Q: What does DFT-r2SCAN give for tantalum triselenide (#11) (wavelength: 633, thickness: 10)?
A: The yellowness b* is 5, the chroma C* is 5, the share of sunlight that a flat surface absorbs is 59 %, the transmittance of daylight through a film 10 nm thick is 43 %, the width of the hyperbolic range of photon energy is 0.05 eV and the contrast of the reflectance between polarisations at 633 nm is 32 points.